At the r²SCAN with HSE06 band edges level, a missing F atom (VF) in silver monofluorophosphate (C2/c, #15) shows a no. of unpaired electrons for defect charge +1 of 0.00, a no. of unpaired electrons for defect charge 0 of 1 and a no. of unpaired electrons for defect charge -1 of 0.00.

According to r²SCAN+rVV10 with HSE06 band edges, a Mg-on-Sc substitution (MgSc) in Sc2TeS2 (Immm, #71) (remark: further charges may be stable) has a no. of unpaired electrons for defect charge 0 of 1 and a no. of unpaired electrons for defect charge -1 of 0.00.

At the r²SCAN with HSE06 band edges level, a C-on-O substitution (CO) in silicon pyrophosphate (P63/m, #176) (site 12i at 0.06 0.33 0.09) shows a no. of unpaired electrons for defect charge +2 of 0.00, a no. of unpaired electrons for defect charge +1 of 1, a no. of unpaired electrons for defect charge 0 of 0.00, a no. of unpaired electrons for defect charge -1 of 1 and a no. of unpaired electrons for defect charge -2 of 0.00.

According to r²SCAN with HSE06 band edges, a missing Ti atom (VTi) in Ti2RhIrAs2 (Pm, #6) (site 1a at 0 0 0) has a no. of unpaired electrons for defect charge +2 of 0.00, a no. of unpaired electrons for defect charge +1 of 1, a no. of unpaired electrons for defect charge -2 of 2, a no. of unpaired electrons for defect charge -3 of 1 and a no. of unpaired electrons for defect charge -4 of 0.00.

At the r²SCAN with HSE06 band edges level, a N-on-O substitution (NO) in calcium metaphosphate (Cc, #9) (site 4a at 0.11 0.1 0.54) shows a no. of unpaired electrons for defect charge 0 of 1 and a no. of unpaired electrons for defect charge -1 of 0.00.

According to r²SCAN with HSE06 band edges, O on As's site in wurtzite AlAs (P63mc) has a no. of unpaired electrons for defect charge +1 of 0.00, a no. of unpaired electrons for defect charge 0 of 1 and a no. of unpaired electrons for defect charge -1 of 0.00.

At the r²SCAN with HSE06 band edges level, a Zn-on-Ga substitution (ZnGa) in CuMg2GaS4 (I-42m, #121) (remark: further charges may be stable) shows a no. of unpaired electrons for defect charge 0 of 1 and a no. of unpaired electrons for defect charge -1 of 0.00.

According to r²SCAN with HSE06 band edges, a missing Zn atom (VZn) in CuZnGaSe3 (Cm, #8) (remark: further charges may be stable) has a no. of unpaired electrons for defect charge -1 of 1 and a no. of unpaired electrons for defect charge -2 of 0.00.

At the r²SCAN with HSE06 band edges level, a N-on-O substitution (NO) in double perovskite tricalcium tungstate (site 4e at 0.26 0.73 0.43) shows a no. of unpaired electrons for defect charge +3 of 2, a no. of unpaired electrons for defect charge +2 of 1, a no. of unpaired electrons for defect charge +1 of 0.00 and a no. of unpaired electrons for defect charge -1 of 0.00.

At the r²SCAN with HSE06 band edges level, Mg on La's site in pyrochlore La2Hf2O7 (Fd-3m) shows a no. of unpaired electrons for defect charge +1 of 0.00, a no. of unpaired electrons for defect charge 0 of 1 and a no. of unpaired electrons for defect charge -1 of 0.00.

According to r²SCAN+rVV10 with HSE06 band edges, a Li-on-Sr substitution (LiSr) in SrCaTeSe (R3m, #160) (remark: further charges may be stable) has a no. of unpaired electrons for defect charge 0 of 1 and a no. of unpaired electrons for defect charge -1 of 0.00.

According to r²SCAN with HSE06 band edges, a C-on-O substitution (CO) in celestite (strontium sulfate) (site 4c at 0.41 0.25 0.91) has a no. of unpaired electrons for defect charge +4 of 0.00, a no. of unpaired electrons for defect charge +2 of 0.00, a no. of unpaired electrons for defect charge +1 of 1, a no. of unpaired electrons for defect charge 0 of 0.00, a no. of unpaired electrons for defect charge -1 of 1 and a no. of unpaired electrons for defect charge -2 of 0.00.

At the r²SCAN with HSE06 band edges level, a C-on-N substitution (CN) in Sr2PO3N (Pnma, #62) shows a no. of unpaired electrons for defect charge +1 of 2, a no. of unpaired electrons for defect charge 0 of 1 and a no. of unpaired electrons for defect charge -1 of 0.00.

At the r²SCAN with HSE06 band edges level, Mo on In's site in In6MoO12 (R-3) (remark: further charges may be stable) shows a no. of unpaired electrons for defect charge +3 of 0.00, a no. of unpaired electrons for defect charge +2 of 1 and a no. of unpaired electrons for defect charge 0 of 3.

According to r²SCAN with HSE06 band edges, an O-on-P substitution (OP) in MgBeSn2P4 (I-4, #82) has a no. of unpaired electrons for defect charge +1 of 0.00, a no. of unpaired electrons for defect charge 0 of 1 and a no. of unpaired electrons for defect charge -1 of 0.00.

At the r²SCAN with HSE06 band edges level, K on Ba's site in BaIn2O4 (P21/c) (site 4e at 0.08 0.24 0.44) shows a no. of unpaired electrons for defect charge +1 of 0.00, a no. of unpaired electrons for defect charge 0 of 1 and a no. of unpaired electrons for defect charge -1 of 0.00.

At the r²SCAN with HSE06 band edges level, a F-on-O substitution (FO) in Ca2Zr3O8 (C2/m, #12) (site 4i at 0.4 0 0.57) (remark: further charges may be stable) shows a no. of unpaired electrons for defect charge +1 of 0.00 and a no. of unpaired electrons for defect charge 0 of 1.

According to r²SCAN with HSE06 band edges, a Mg-on-Ga substitution (MgGa) in InGaO3 (R-3, #148) (remark: further charges may be stable) has a no. of unpaired electrons for defect charge 0 of 1 and a no. of unpaired electrons for defect charge -1 of 0.00.

At the r²SCAN with HSE06 band edges level, a Mn-on-Cu substitution (MnCu) in AgCuAl2S4 (I-42m, #121) shows a no. of unpaired electrons for defect charge +1 of 5 and a no. of unpaired electrons for defect charge 0 of 4.

At the r²SCAN with HSE06 band edges level, an Al-on-Mg substitution (AlMg) in La2MgNiO6 (R-3, #148) (remark: further charges may be stable) shows a no. of unpaired electrons for defect charge +1 of 0.00 and a no. of unpaired electrons for defect charge 0 of 1.

At the r²SCAN with HSE06 band edges level, the As self-interstitial (As(i)) in GaAl2As3 (Cc, #9) (remark: further charges may be stable) shows a no. of unpaired electrons for defect charge +3 of 0.00, a no. of unpaired electrons for defect charge +1 of 0.00, a no. of unpaired electrons for defect charge 0 of 1 and a no. of unpaired electrons for defect charge -1 of 0.00.

According to r²SCAN with HSE06 band edges, Cl on O's site in Y3BiO3 (C2/m) (site 4i at 0.06 0 0.19) has a no. of unpaired electrons for defect charge +1 of 0.00, a no. of unpaired electrons for defect charge 0 of 1 and a no. of unpaired electrons for defect charge -1 of 0.00.

At the r²SCAN with HSE06 band edges level, Sb on Te's site in Y6TeO12 (R-3) (remark: further charges may be stable) shows a no. of unpaired electrons for defect charge 0 of 1 and a no. of unpaired electrons for defect charge -1 of 0.00.

According to r²SCAN with HSE06 band edges, a N-on-O substitution (NO) in post-titanite CaGe2O5 (site 4h at 0.16 0.07 0.5) (remark: further charges may be stable) has a no. of unpaired electrons for defect charge 0 of 1 and a no. of unpaired electrons for defect charge -1 of 0.00.